Simulation summary

r2SCAN with HSE06 band edges run on Al3NO3 in No. 166, C dopant on an O site, growth conditions giving the lowest defect formation energy (remark: further charges may be stable) finished: energy of formation for net charge +3 with the electron chemical potential at the VBM = -0.28 eV, energy of formation for net charge +2 with the electron chemical potential at the VBM = 0.64 eV, energy of formation for net charge +1 with the electron chemical potential at the VBM = 1.84 eV, energy of formation for net charge 0 with the electron chemical potential at the VBM = 4.21 eV, energy of formation for net charge -1 with the electron chemical potential at the VBM = 6.63 eV
r2SCAN+U run on Rb3PuO4(OH)2·H2O in No. 14 finished: electron occupation of the 2p subshell per oxygen atom = 4.7, oxygen 2p band centre (filled states only, valence band top at zero) = -2.13 eV, electron occupation of the 1s subshell per hydrogen atom = 0.3, hydrogen 1s band centre (filled states only, valence band top at zero) = -5.80 eV
DFT-r2SCAN run on SnTi5Zn2 in No. 139 finished: electron occupation of the 5p subshell per tin atom = 3.3, barycentre of the filled part of the Sn 5p band referenced to the Fermi energy = -3.19 eV
DFT-r2SCAN run on Au2In8Ir3 in No. 65 finished: Ir-5d N(E_F) per eV per Ir atom = 0.37, Au-5d N(E_F) per eV per Au atom = 0.079, In-5s N(E_F) per eV per In atom = 0.069, In-5p N(E_F) per eV per In atom = 0.21
DFT-r2SCAN run on Cl2Cu4La5O4P4 in No. 139 finished: modulus of rigidity = 44.3 GPa, elastic modulus = 113 GPa, Poisson's ratio σ = 0.28, mass per unit volume = 5.94 g/cm³, bulk modulus under hydrostatic loading = 84.4 GPa, universal elastic anisotropy index = 0.44
r2SCAN+U run on FeLaMnO6Sr in No. 8 finished: electron band mass = 1.00 m₀
DFT-PBEsol run on MgO2Zn in No. 65, biaxial ε_∥ = -0.75%, (001) plane (remark: without LO-TO splitting) finished: highest phonon wavenumber at q = 0 (without LO–TO splitting) = 599 cm^-1
DFT-r2SCAN run on RbIO4 in I41/a finished: electron Fröhlich coupling constant = 4.20, conduction-band polaron binding energy = 121 meV, electron polaron effective mass = 2.0 m₀, average longitudinal optical (LO) phonon energy = 27 meV